DFT results

| crystal | space group | system | functional | result |
|---|---|---|---|---|
| rhombohedral ZnFeTi(PO4)3 | R3c | temperature: 300 K | r²SCAN+U | cubic anharmonic force as a percentage of the harmonic force at classical thermal displacements 13; Γ_4ph as a percentage of Γ_total for heat-carrying phonons 20; coherence contribution to lattice thermal conductivity in percent 37 |
| MgCN2 | R-3m | at 300 K | DFT-r2SCAN | cubic anharmonic force as a percentage of the harmonic force at classical thermal displacements 15 |
| hexagonal CuAuAl2O4 | P-6m2 | temperature: 300 K | DFT-r2SCAN | cubic anharmonic force as a percentage of the harmonic force at classical thermal displacements 14; Γ_4ph as a percentage of Γ_total for heat-carrying phonons 7; coherence contribution to lattice thermal conductivity in percent 1 |
| sodalite-type Li4Al3Si3O12Cl | - | temperature: 300 K | DFT-r2SCAN | cubic anharmonic force as a percentage of the harmonic force at classical thermal displacements 14; Γ_4ph as a percentage of Γ_total for heat-carrying phonons 8; coherence contribution to lattice thermal conductivity in percent 8 |
| BaIn2O4 | P21/m | at 300 K | DFT-r2SCAN | cubic anharmonic force as a percentage of the harmonic force at classical thermal displacements 16; Γ_4ph as a percentage of Γ_total for heat-carrying phonons 5; coherence contribution to lattice thermal conductivity in percent 5 |
| monoclinic MnRhTiSe4 | Cm | temperature: 300 K | DFT-r2SCAN | cubic anharmonic force as a percentage of the harmonic force at classical thermal displacements 21; Γ_4ph as a percentage of Γ_total for heat-carrying phonons 4; coherence contribution to lattice thermal conductivity in percent 11 |
| rhombohedral YBi2FeO6 | R3 | temperature: 300 K | r²SCAN+U | cubic anharmonic force as a percentage of the harmonic force at classical thermal displacements 15; Γ_4ph as a percentage of Γ_total for heat-carrying phonons 15; coherence contribution to lattice thermal conductivity in percent 31 |
| anhydrite II (CaSO4) | - | temperature: 300 K | DFT-r2SCAN | cubic anharmonic force as a percentage of the harmonic force at classical thermal displacements 13 |
| orthorhombic Ca2MgAs2 | Cmc2_1 | temperature: 300 K | r²SCAN+rVV10 | cubic anharmonic force as a percentage of the harmonic force at classical thermal displacements 17; Γ_4ph as a percentage of Γ_total for heat-carrying phonons 5; coherence contribution to lattice thermal conductivity in percent 5 |
| trigonal EuFeTeO6 | P-31c | temperature: 300 K | r²SCAN+U | cubic anharmonic force as a percentage of the harmonic force at classical thermal displacements 15; Γ_4ph as a percentage of Γ_total for heat-carrying phonons 3; coherence contribution to lattice thermal conductivity in percent 6 |
| tetragonal Na2SrP4O12 | P4/nbm | temperature: 300 K | DFT-r2SCAN | cubic anharmonic force as a percentage of the harmonic force at classical thermal displacements 13; coherence contribution to lattice thermal conductivity in percent 18 |
| tetragonal CuIn2PSe2 | I-4m2 | temperature: 300 K | r²SCAN+rVV10 | cubic anharmonic force as a percentage of the harmonic force at classical thermal displacements 21; Γ_4ph as a percentage of Γ_total for heat-carrying phonons 24; coherence contribution to lattice thermal conductivity in percent 1 |